First-principles data

According to r2SCAN, KLuMgSe3 in Cmcm has a unit cell volume (24 atoms) of 673.2 Å³.
According to r²SCAN+rVV10, Cs2ThI6 in P-3m1 has a cell volume of 419.9 Å³ and a number of atoms in the cell of 9.
According to RPBE, rutile-type ZrO2 in P42/mnm has a volume of the conventional unit cell of 79.99 Å³ and a number of atoms in the cell of 6.
At the MACE-MPA-0 (machine-learned potential) level, BaSrHfSnO6 in I-4 shows a conventional cell volume of 285.2 Å³ and a number of atoms in the cell of 20.
At the r2SCAN level, K2O3(ClO4) in Cmcm shows a conventional cell volume of 607.2 Å³, a number of atoms in the cell of 40 and a volume per atom of 15.18 Å³.
According to PBE, ErBi2O4I in P4/mmm has a unit cell volume of 150.1 Å³ and a number of formula units Z of 1.
At the r2SCAN level, ScMoN2 in R-3m shows a volume of the unit cell (hexagonal axes, Z = 6) of 251.5 Å³.
At the PET-OMAD-S (machine-learned potential) level, Ta3CP2 in R32 shows a unit cell volume (hexagonal axes, 18 atoms) of 254.6 Å³.